First-principles data

Within r2SCAN+rVV10, CaAl2Si2-type BaMg2As2 is found to have a cell volume V of 133.3 Å³, a number of atoms in the cell of 5 and a volume per atom of 26.66 Å³. Within DFT-r2SCAN, Sc3Ga5 in #63 is found to have a conventional cell volume (Z = 4) of 577.0 Å³. Ge2BiSbTe5 in R3m was studied in DFT (LDA), where its volume of the unit cell (hexagonal axes, Z = 3) equals 804.3 Å³. C14 Laves phase TiCr2 was studied in SevenNet-l3i5 (machine-learned potential), where its unit-cell volume equals 161.6 Å³ and its number of formula units Z equals 4. Within rev-vdW-DF2, La2PtI2 in R-3m is found to have a unit cell volume (hexagonal axes, 15 atoms) of 524.5 Å³. Within BEEF-vdW, ZrNb2WSe8 in #25 is found to have a volume of the unit cell (12 atoms) of 292.9 Å³. α-PbF2 in Pnma was studied in MACE-MPA-0 (machine-learned potential), where its unit cell volume equals 202.6 Å³ and its number of formula units Z equals 4. Within DFT (LDA), LiAlSi in #216 is found to have a cell volume V (12 atoms) of 200.6 Å³. Within DFT-r2SCAN, PtAs2 in Pa-3 is found to have a conventional cell volume of 217.0 Å³ and a number of atoms in the cell of 12. Mn3Au5 in #123 was studied in DFT-PBEsol, where its unit cell volume (8 atoms) equals 127.5 Å³. Within SevenNet-l3i5 (machine-learned potential), KNaSrCaI6 in #146 is found to have a volume of the conventional unit cell (hexagonal axes) of 1354 Å³ and a number of formula units Z of 3. TiMn4Te4 in #87 was studied in MACE-MPA-0 (machine-learned potential), where its volume of the conventional unit cell equals 385.8 Å³ and its number of atoms in the cell equals 18. Within MACE-MPA-0 (machine-learned potential), Y2RhSi in #38 is found to have a volume of the unit cell (8 atoms) of 177.2 Å³. WMoO6 in #38 was studied in PET-MAD-S 1.6 (machine-learned potential), where its unit cell volume equals 226.0 Å³ and its number of formula units Z equals 2. InBN2 in #115 was studied in DFT-PBEsol, where its unit-cell volume (4 atoms) equals 39.64 Å³ and its volume per atom equals 9.911 Å³. Cr2MnGeC6Te2 in #156 was studied in DFT-r2SCAN, where its cell volume V equals 203.4 Å³ and its number of atoms in the cell equals 12. Within DFT-r2SCAN, ScMnNiRh in Pmmm is found to have a volume of the conventional unit cell (4 atoms) of 58.29 Å³. Within DFT-r2SCAN, half-Heusler HfIrAs in #216 is found to have a volume of the unit cell (Z = 4) of 225.9 Å³. Rb2NaMnH6 in #164 was studied in DFT-HSE06, where its cell volume (10 atoms) equals 177.3 Å³ and its volume per atom equals 17.73 Å³. Sc2Y in #139 was studied in DFT (LDA), where its cell volume V (6 atoms) equals 148.5 Å³. Cs2La4O4Te3 in I4/mmm was studied in DFT-r2SCAN, where its cell volume V (Z = 2) equals 709.3 Å³ and its volume per atom equals 27.28 Å³. Within HSE12+SOC, BaCdSe2 in #194 is found to have a unit cell volume of 229.4 Å³ and a number of atoms in the cell of 8. SrLa2MnAl2O9 in #129 was studied in DFT-HSE06, where its cell volume (30 atoms) equals 324.9 Å³. Rh7Ge in #25 was studied in MACE-MPA-0 (machine-learned potential), where its unit cell volume (8 atoms) equals 113.0 Å³. Within r2SCAN+SOC, SrLaPd2 in P4/mmm is found to have a volume of the unit cell of 101.6 Å³, a number of formula units Z of 1 and a volume per atom of 25.39 Å³. Within DFT-r2SCAN, t-hafnium oxide is found to have a unit cell volume of 66.56 Å³, a number of atoms in the cell of 6 and a volume per atom of 11.09 Å³. zinc metasilicate (ZnSiO3) in #44 was studied in DFT-PBEsol, where its conventional cell volume (Z = 4) equals 174.7 Å³. β-tin was studied in r2SCAN-L, where its cell volume equals 112.4 Å³ and its number of atoms in the cell equals 4. Ag2SnPbTe4 in Fmm2 was studied in vdW-DF2, where its cell volume V (Z = 4) equals 1307 Å³. Eu3MnAg5 in #148 was studied in PBE+U, where its unit cell volume (hexagonal axes) equals 1373 Å³ and its number of atoms in the cell equals 54. Within DFT-r2SCAN, RhSb in Pnma is found to have a unit cell volume (8 atoms) of 149.0 Å³ and a volume per atom of 18.63 Å³. Within DFT-PBEsol, Sc2BiAlO6 in #146 is found to have a unit cell volume (hexagonal axes, Z = 3) of 353.3 Å³.